DFT results

compound  space group  functional  result
Al₁₈Ni₃TiTa₂  C2  DFT (r2SCAN)  volume of the unit cell (Z = 2) 713.7 Å³
VCaSrO₄  I4mm  r2SCAN+U  volume of the unit cell (14 atoms) 178.8 Å³
Ge2In2STe4  Cm  DFT (PBE)  volume of the unit cell 521.5 Å³; number of formula units Z 2
HgCdMg₂Te₄  P3m1  PET-OMAD-S (machine-learned potential)  volume of the unit cell 271.2 Å³; number of formula units Z 1
TiLiF₅  P4/n  r2SCAN+rVV10  volume of the unit cell 168.0 Å³; number of atoms in the cell 14
BiLa₃O₂  C2/m  r2SCAN+rVV10  volume of the unit cell (24 atoms) 686.6 Å³
NbSrKPO₆  F-43m  DFT (r2SCAN)  volume of the unit cell 435.1 Å³; number of formula units Z 4
Pb₂Sn₂SeTe₃  Cmmm  hybrid DFT (HSE06)  volume of the unit cell 518.2 Å³; number of formula units Z 2; volume per atom 32.39 Å³
CsC₂N₃  P-62m  r2SCAN+rVV10  volume of the unit cell 285.3 Å³; number of atoms in the cell 18
ordered LiAgZnGe₀.₅Si₀.₅O₄  P-4  hybrid DFT (HSE06)  volume of the unit cell (16 atoms) 191.2 Å³
ZnCdTe₂  R3m  PET-MAD-S 1.6 (machine-learned potential)  volume of the unit cell (hexagonal axes) 381.0 Å³; number of formula units Z 3; volume per atom 31.75 Å³
KNa2CaH5  Immm  PET-OMat-S (machine-learned potential)  volume of the unit cell 314.9 Å³; number of atoms in the cell 18
BiSbS3  C2/m  PBE+D3(BJ)  volume of the unit cell 480.0 Å³; number of formula units Z 4
C₁₂H₁₈O₄  Cc  r2SCAN+rVV10  volume of the unit cell (Z = 4) 1107 Å³
BTeF  Amm2  rVV10  volume of the unit cell 141.8 Å³; number of atoms in the cell 6
Au3ZnGa2  Pmmn  DFT (r2SCAN)  volume of the unit cell (12 atoms) 202.9 Å³; volume per atom 16.91 Å³